Crystal & Space group & Case & measured & Theory & Remark & Result \\
\hline
AgZn₂GaSe₄ & I4̄2m, no. 121 & - & - & r2SCAN's bands fitted to HSE06's (with spin-orbit coupling) & - & energy gap Eg of the band structure used, at the HSE06+SOC level 1.76 eV \\
parafransoletite (Ca₃Be₂(HPO₄)₂(PO₄)₂·4H₂O) & - & - & - & DFT (r2SCAN) & - & energy separation between the two highest valence bands 0.01 eV \\
Ca₄Rh₇P₆ & Im3̄m, no. 229 & - & - & DFT (r2SCAN) & - & Drude plasma frequency 1.91 eV; vF,rms 2.27 ×10⁵ m/s; ρλ 33.1 ×10⁻¹⁶ Ω m² \\
Pd₂Cu₂AgAu₂ & C2/m, no. 12 & - & - & DFT (r2SCAN) & - & absorption cross section per unit volume of a small sphere in water from 400 to 700 nm 22 μm²/μm³; absorption cross section per unit volume of a small sphere in water from 700 to 1350 nm 5.0 μm²/μm³ \\
Ge₃C₂ & Imm2, no. 44 & neutral C vacancy (site 2 of 2), 30-site supercell & - & HSE03 & - & density of states N(E) averaged over approximately EF ± 0.4 eV 0.116 states/eV per atom \\
SrZn2In2 & I4/mmm & - & - & DFT (r2SCAN) & - & orbital-resolved DOS at EF for Sr 4d (eV⁻¹ per Sr atom) 0.39; orbital-resolved DOS at EF for Zn 3d (eV⁻¹ per Zn atom) 0.010; orbital-resolved DOS at EF for In 5s (eV⁻¹ per In atom) 0.044; orbital-resolved DOS at EF for In 5p (eV⁻¹ per In atom) 0.48 \\
cubic Dy₂O₃ (110)/cubic Cs₂PbCl₆ (110) & - & - & - & r2SCAN+rVV10 with HSE06 band edges & 4f levels left out & valence band offset Ev(film) − Ev(substrate) 1.43 eV; conduction band offset Ec(film) − Ec(substrate) 4.50 eV \\
SrRuOsO₆ & P312, no. 149 & substitutional S impurity at the O site, S doping level: 16.7% & - & DFT (r2SCAN) & doubtful & total spin moment ms of the cell 0.000 μ_B; max. atomic spin moment ms 1.387 μ_B \\
Er₂CdS₄ spinel & - & 300 K & - & DFT (r2SCAN) & - & phonon frequency below which 50% of the heat is carried 27 cm⁻¹; phonon frequency below which 90% of the heat is carried 89 cm⁻¹ \\
vanadium dioxide fluoride (VO₂F) & Pbcm, no. 57 & - & - & r2SCAN+rVV10 & - & formation energy -2.63 eV per atom \\
tetragonal calcium wolframate & - & - & linear thermal expansion coefficient 14.1 10⁻⁶/K (scheelite, polycrystal, 298 to 1123 K, dilatometry) & r2SCAN+U & - & average linear thermal expansion coefficient at 300 K from r2SCAN+U in the full quasi-harmonic approximation 12.6 ppm/°C; degree of cancellation of the positive thermal expansivity contribution by negative-γ phonon modes at T = 300 K (Hubbard-corrected r2SCAN) 0.00 % \\
La₃YbCu₂O₈ & P4mm, no. 99 & - & - & r2SCAN+U & - & average La Bader charge 2.10 e; average Yb Bader charge 2.14 e; average Cu Bader charge 1.05 e; average O Bader charge -1.32 e \\
Ba₂ZnIn₄Al₃ & P4̄m2, no. 115 & - & - & DFT (r2SCAN) & - & Im ε_inter at ħω = 3 eV 17; Im ε_inter at ħω = 5 eV 4.3 \\
Ca₂VN₃ & C2/c, no. 15 & p-type conduction & - & r2SCAN + SOC & - & thermopower S with 1e+18 carriers/cm³ at 600 K 726 μV K⁻¹; thermopower S with 1e+19 carriers/cm³ at 600 K 527 μV K⁻¹; thermopower S with 1e+20 carriers/cm³ at 600 K 331 μV K⁻¹; thermopower S with 1e+21 carriers/cm³ at 600 K 144 μV K⁻¹ \\
zincblende gallium monoarsenide & F4̄3m, no. 216 & As–As defect pair (As_Ga–As_Ga) & - & DFT (r2SCAN) & - & metastable (2+/+) defect level above the top of the valence band 0.48 eV \\
K₂Ag₂MgBr₆ & C2/m, no. 12 & - & - & r2SCAN+rVV10 & - & me*[010] 0.31 m_e; effective mass of electrons at an angle of 10° to the crystallographic a axis 0.39 m_e; electron mass 10° off the ab-plane normal 0.46 m_e \\